Compound, Symmetry, Method, ρ_calc [g/cc], Formation energy with respect to competing phases [meV/atom], Cohesive energy [eV/atom], Total density of states (TDOS) at EF [per eV per atom]
LuNi2Tl, Fm-3m, DFT-r2SCAN, 12.59, 150, 4.13, 0.57
RbCr5Te8, C2/m, DFT-r2SCAN, 5.82, -9, 3.18, 0.20